Simulation summary

Task: estimate the DFT (PBE) result for YAlO3 (R-3c).
Answer: theoretical smallest direct gap 5.109 eV

Q: What does PBE0@PBE give for tetragonal BaO2 (I4/mmm) (+1.2% biaxial strain in the (001) plane)?
A: The theoretical smallest direct gap is 4.603 eV.

Task: estimate the HSE06 hybrid DFT result for half-Heusler TiNiSi (at a pressure of 5 GPa).
Answer: theoretical smallest direct gap 1.791 eV

Q: What does HSE06@PBE give for SnSi2O6 (C222) (same cell size and shape as GeSi2O6)?
A: The theoretical smallest direct gap is 5.141 eV.

Q: What does DFT-LDA give for the (100) surface of Mg2SnSiN4 (I-4) (9.4 Å film)?
A: The theoretical smallest direct gap is 0.200 eV.

Task: estimate the PBE0@PBE result for CdPdF6 (R-3).
Answer: theoretical smallest direct gap 4.765 eV

Task: estimate the HSE06@PBE result for an ultrathin sheet of CdInAlS4 (bilayer, parallel stacking, S over S).
Answer: theoretical smallest direct gap 1.876 eV

Task: estimate the PBE+D3(BJ) result for Mo4SSe7 (P3m1) (+0.5% biaxial strain in the (0001) plane).
Answer: theoretical smallest direct gap 0.940 eV